First-principles data

Q: What does r²SCAN+U give for trigonal Nb2Co4O9 (space group #165)?
A: The average vibrational frequency of the cobalt atoms is 197 cm-1, the average vibrational frequency of the niobium atoms is 242 cm-1 and the average vibrational frequency of the oxygen atoms is 423 cm-1.

Task: estimate the r²SCAN+rVV10 with HSE06 band edges result for a substitutional S impurity at the F site in orthorhombic CH10AlFN2O6P2 (space group #63).
Answer: (0/−) charge transition level above the VBM 3.65 eV and (0/−) charge transition level below the CBM 3.69 eV

Task: estimate the r²SCAN+U result for monoclinic V2O5H (space group #12).
Answer: conduction-band effective mass 1.50 mₑ

Task: estimate the DFT-r2SCAN result for tetragonal Hf4SiAs (space group #124).
Answer: Re(ε) at 633 nm 4.4 and imaginary part of the dielectric constant at a wavelength of 633 nm 21

Q: What does DFT-r2SCAN give for ZrNiPt2 (space group I4/mmm)?
A: The zz component of the Zr electric-field-gradient tensor in its principal axis system is -5.60 ×10²¹ V/m², the electric field gradient asymmetry η at the zirconium nucleus is 0.00, the absolute value of eQV_zz/h at the zirconium nucleus is 23.8 MHz, the highest zero-field quadrupole resonance frequency of the Zr nuclei is 7.15 MHz, the zz component of the Ni electric-field-gradient tensor in its principal axis system is -6.23 ×10²¹ V/m² and the electric field gradient asymmetry η at the nickel nucleus is 0.00.

Q: What does r²SCAN+rVV10 give for trigonal Ag2SrSe2 (space group #164)?
A: The zz component of the Ag electric-field-gradient tensor in its principal axis system is -0.39 ×10²¹ V/m², the electric field gradient asymmetry η at the silver nucleus is 0.00, the zz component of the Sr electric-field-gradient tensor in its principal axis system is 0.50 ×10²¹ V/m², the electric field gradient asymmetry η at the strontium nucleus is 0.00, the absolute value of eQV_zz/h at the strontium nucleus is 3.72 MHz and the highest zero-field quadrupole resonance frequency of the Sr nuclei is 0.620 MHz.

Task: estimate the DFT-r2SCAN result for tetragonal InLa2O2 (space group #139).
Answer: average vibrational frequency of the lanthanum atoms 130 cm-1, average vibrational frequency of the indium atoms 58 cm-1 and average vibrational frequency of the oxygen atoms 353 cm-1

Task: estimate the r²SCAN+U result for monoclinic Gd2CuSe4O12 (space group #14).
Answer: average Bader volume per Gd atom 14.1 Å^3, average Bader volume per Cu atom 13.6 Å^3, average Bader volume per Se atom 17.3 Å^3 and average Bader volume per O atom 13.8 Å^3

Q: What does DFT-r2SCAN give for the interface between scandium monosilicide and silicon(111), with N segregation?
A: The interface energy is 0.44 J/m2.

Task: estimate the DFT-r2SCAN result for cubic silver monobromide (AgBr) (space group #216).
Answer: highest thin-film figure of merit for energy harvesting (e31,f²/ε) 3.7 GPa

Q: What does DFT-r2SCAN give for HgIn2Se2 (space group R-3m)?
A: The conduction-band effective mass is 0.14 mₑ.

Q: What does r²SCAN+rVV10 give for hexagonal Cu2Ba2SbAs (space group #187)?
A: The per-atom electron population of the occupied Sb(5p) states is 4.7, the centroid of the occupied Sb 5p PDOS (E_F = 0) is -2.60 eV, the per-atom electron population of the occupied As(4s) states is 1.8, the centroid of the occupied As 4s PDOS (E_F = 0) is -10.81 eV, the per-atom electron population of the occupied As(4p) states is 4.7 and the centroid of the occupied As 4p PDOS (E_F = 0) is -2.82 eV.

Q: What does DFT-HSE06 give for TiAuIn2 (space group P4/mmm) (-3.6% uniaxial strain along [001])?
A: The lowest optical-branch frequency at the BZ center (negative for an imaginary mode) is 53.94 cm-1.

Task: estimate the DFT-r2SCAN result for orthorhombic ThGdKTe6 (space group #44).
Answer: ΔE_f -1.24 eV per atom

Q: What does r²SCAN+U give for Mg30CoVO32 (space group P4/mmm)?
A: The shear elastic modulus is 131 GPa and the Young's modulus is 313 GPa.

Q: What does DFT-r2SCAN give for tetragonal ZrPb2O2Se2 (space group #139) (+1% axial strain in the [110] direction)?
A: The directional harmonic mean hole mass ⟨1/m_h*⟩⁻¹ is 0.285 mₑ, the energy difference ΔE with respect to the unstrained lattice is 1.324 meV per atom and the uniaxial stress σ (positive in tension) is 2.054 GPa.

Task: estimate the SevenNet-0 (machine-learned potential) result for rhombohedral YNaK2Cl6 (space group #148) (+1.5% equibiaxial strain in (0001)).
Answer: cell volume per atom 30.7 Å³ per atom

Task: estimate the DFT (LDA) result for HfTi7O16 (space group P1) (+2% uniaxial strain along [001]).
Answer: calculated bandgap 2.31 eV

Q: What does DFT-r2SCAN give for trigonal Pt2Co (space group #164)?
A: The mean net atomic charge of Co from Bader analysis is 0.56 e and the mean net atomic charge of Pt from Bader analysis is -0.28 e.

Task: estimate the DFT-r2SCAN result for InMnBr3 (space group Pnma).
Answer: calculated largest energy gap near the Fermi level 2.098 eV and calculated energy separation between the highest filled and lowest empty states 2.098 eV

Q: What does DFT-r2SCAN give for rhombohedral Li6KSbO6 (space group #166)?
A: The electron effective mass for density of states calculations is 0.52 mₑ, the effective density of states in the conduction band at 300 K is 9.4e+18 cm^-3, the splitting between the lowest and second-lowest conduction bands is 3.29 eV, the effective mass of holes is 1.8 mₑ, the DOS effective mass m*_DOS (holes) is 2.0 mₑ and the effective DOS N_v (T = 300 K) is 7.1e+19 cm^-3.

Task: estimate the r²SCAN with HSE06 band edges result for a Ga vacancy in cubic Al3GaP4 (space group #215) (remark: further charges may be stable).
Answer: emission bandwidth at 300 K for hole capture by a center of charge -2 0.23 eV

Q: What does DFT-r2SCAN give for monoclinic La2BaF8 (space group #12)?
A: The average Bader volume per Ba atom is 25.5 Å^3, the average Bader volume per La atom is 17.8 Å^3 and the average Bader volume per F atom is 14.8 Å^3.

Q: What does HSE06+SOC give for mobile electrons in rhombohedral AlAuS2 (space group #166)?
A: The thermoelectric power at 900 K and a carrier density of 1e+18 cm⁻³ is -593 μV/K, the thermoelectric power at 900 K and a carrier density of 1e+19 cm⁻³ is -395 μV/K, the thermoelectric power at 900 K and a carrier density of 1e+20 cm⁻³ is -205 μV/K and the thermoelectric power at 900 K and a carrier density of 1e+21 cm⁻³ is -65 μV/K.

Q: What does r²SCAN+rVV10 give for cubic cadmium(II) telluride (110) (space group #216)?
A: The surface energy per unit area is 0.37 J/m2.

Q: What does r²SCAN with HSE06 band edges give for O vacancy in La3GaO6 (space group Cmc21) (site 8b at 0.16 0.01 0.27) (remark: further charges may be stable)?
A: The ZPL position for hole capture by a center of charge +1 is 3.52 eV, the Franck-Condon shift d_FC for capture of a hole by a center of charge +1 is 0.90 eV, the ⟨ħω⟩ (h⁺ capture, initial q = +1) is 42 meV, the S (Huang–Rhys, lower bound) for h⁺ capture at q = +1 is 21.4, the classical nonradiative hole-trapping barrier (defect charge +1 before capture) is 1.91 eV and the free-to-bound emission peak (radiative hole capture, initial q = +1) is 2.62 eV.

Task: estimate the rev-vdW-DF2 result for MgZrN2 (space group I41/amd).
Answer: net spin moment 0.00 μB/atom

Q: What does r²SCAN+U+rVV10 give for rhombohedral Ru2Cr2O11 (space group #167)?
A: The max. atomic moment is 1.05 Bohr magnetons, the saturation magnetization is 0.00 T and the FM stabilisation energy against the most favourable competing order is -167 meV per magnetic atom.

Task: estimate the r²SCANh result for baghdadite (ZrCa3Si2O9).
Answer: ε(0) 11.2
Experimentally, ZrCa3Si2O9 (P21/c) has a static permittivity of 10.6 (ceramic, at microwave frequency).

Task: estimate the HSE06+SOC result for monoclinic KC3O4N3 (space group #12).
Answer: conductivity-to-relaxation-time ratio (undoped, most conductive direction, 900 K) 0.00041 ×10¹⁸ per Ω m s, second-largest eigenvalue of the σ/τ tensor at zero doping and 900 K 0.00026 ×10¹⁸ per Ω m s and undoped σ/τ along the least conducting axis at 900 K 0.00019 ×10¹⁸ per Ω m s

Task: estimate the DFT-r2SCAN result for LaRu2GeN (space group Cmcm).
Answer: shortest Ru–N distance 1.87 angstrom, shortest Ru–Ge distance 2.54 angstrom and shortest La–N distance 2.75 angstrom

Q: What does DFT-r2SCAN give for a substitutional Al impurity at the Ni site (11-fold site) in hexagonal SnNi2 (space group #194) (1 out of 24)?
A: The electronic DOS in a window of about ±0.4 eV centered on the Fermi energy is 0.540 states/eV per atom.